First-principles data

RbTlS in P3m1 by r2SCAN0 -> volume of the conventional unit cell 102.4 Å³, number of atoms in the cell 3, volume per atom 34.13 Å³
RbC2N7O6 in P-1 by r2SCAN -> volume of the conventional unit cell (Z = 2) 435.8 Å³
Ba2AuZn3 intermetallic in Cm by r2SCAN -> volume of the conventional unit cell (12 atoms) 311.2 Å³
B2 CoTi in Pm-3m by WC (remark: doubtful: the cell isn't fully relaxed) -> volume of the conventional unit cell (Z = 1) 25.45 Å³
Ca2O5I in C2 by r2SCAN+D3(BJ)-ATM -> volume of the conventional unit cell 253.2 Å³, number of formula units Z 2, volume per atom 15.82 Å³
niobium titanium vanadium oxide (NbTiV2O8) in Pm by MACE-MPA-0 (machine-learned potential) -> volume of the conventional unit cell (Z = 1) 134.0 Å³, volume per atom 11.17 Å³
Cs2NaAsCl6 in Fm-3m by r2SCAN -> volume of the conventional unit cell (40 atoms) 1168 Å³
zirconium niobium oxide (ZrNbO4) in C2/m by MACE-MPA-0 (machine-learned potential) -> volume of the conventional unit cell 347.8 Å³, number of atoms in the cell 24, volume per atom 14.49 Å³
Tl2TeCl4Br2 in I4/mmm by r2SCAN -> volume of the conventional unit cell (Z = 2) 549.3 Å³, volume per atom 30.52 Å³
Cd3MgS3Se in P3m1 by PET-MAD-S 1.6 (machine-learned potential) -> volume of the conventional unit cell 204.1 Å³, number of atoms in the cell 8
Hg2SiF6 in P3m1 by r2SCAN -> volume of the conventional unit cell 159.8 Å³, number of formula units Z 1
titanium tungsten nitride (Ti3WN2) in Imma by r2SCAN+SOC -> volume of the conventional unit cell (24 atoms) 292.8 Å³, volume per atom 12.20 Å³